When ordered SrAu2In0.5Ga1.5 [No. 115] is calculated with r²SCAN, the nearest neighbours (Au–Ga) is 2.56 Å, the nearest neighbours (Au–In) is 2.75 Å and the nearest neighbours (Sr–Au) is 3.43 Å.

When MoOSeCl7 [No. 2] is calculated with r2SCAN+U+rVV10, the nearest neighbours (Mo–O) is 1.65 Å, the nearest neighbours (Se–Cl) is 2.17 Å and the nearest neighbours (Mo–Cl) is 2.32 Å.